With HSE06+D3, we obtain for rock-salt YbS [Fm-3m] (remark: of the electrons alone, at long wavelengths) an optical refractive index of 2.69 and a n_max − n_min of 0.000. Calculations on CsLu4Ga3Hf2O15 [P3] with r²SCANh, of the electrons alone, at long wavelengths yield an optical refractive index of 1.798 and a n_max − n_min of 0.186. Calculations on zinc-blende GeSi with r2SCAN yield an optical refractive index of 3.597.